Computed values

r²SCAN+rVV10 gives Fm-3m TaN(100) on I4/mcm Ta2Si(101), fit 2 an ideal work of separation of 3.49 J/m2, a minimum atom–atom distance between film and substrate of 2.16 Å and a Φ(TaN) − Φ(Ta2Si) of -0.883 eV. DFT (r2SCAN) predicts that Hf2CuGa3 (Cm) has an elastic stiffness constant C44 of 102 GPa, an elastic stiffness constant C55 of 65.4 GPa, an elastic stiffness constant C66 of 93.4 GPa, an elastic stiffness constant C15 of -5.7 GPa, an elastic stiffness constant C25 of 5.8 GPa and an elastic stiffness constant C35 of -2.8 GPa. r²SCAN+U predicts that Mg2FeSbO6 (R3) has a computed energy gap of 2.82 eV. hybrid DFT (HSE06) gives InB2N3 (P63/m) (under 1 GPa) a computed E_g^dir of 3.027 eV and a directional harmonic mean hole mass ⟨1/m_h*⟩⁻¹ of 1.510 m_0. r²SCAN+rVV10 gives SrIrCl6 (C2/c) a plasma frequency of 0.79 eV, a v_F,rms of 1.10 ×10⁵ m/s, a λ × ρ_0 of 96.8 ×10⁻¹⁶ Ω m², a ħω_p,min of 0.57 eV, a Drude plasma energy (maximum over directions) of 0.98 eV and a ρλ along the most favorable axis of 66.4 ×10⁻¹⁶ Ω m². DFT (r2SCAN) gives CaAu6Zn6 (P6/mmm) a mean Ca Bader volume of 12.5 Å3, a mean Au Bader volume of 22.0 Å3 and a mean Zn Bader volume of 12.2 Å3. hybrid DFT (HSE06) gives Ba3LaInO6 (R-3c) a computed energy gap of 4.56 eV. DFT (r2SCAN) gives the (110) face of Ca2CuF8 (C2/m) (outermost layer F, subsurface F and Ca, from the bulk band edges) (remark: The electron affinity lies outside the usual range, so it may be wrong) a valence band maximum below the vacuum level of 8.50 eV.